According to rigid-ion Morse (force field), tetragonal ordered Sn0.5Si0.5O2 (space group I-4) (-3.6% uniaxial strain along [001], other dimensions held) has a tension-positive uniaxial stress of -2.523 GPa.